Calculated properties

With r²SCAN, we obtain for a dilute Cu solute in WRe4C3 [P-6m2] an enthalpy of dissolution per Cu atom of 2.89 eV, an enthalpy of solution of Cu at saturation of 2.89 eV, a lattice volume change per dissolved copper atom of -0.9 Å^3 and an excess of the dissolution enthalpy at saturation over its element-referenced value of 0.00 eV.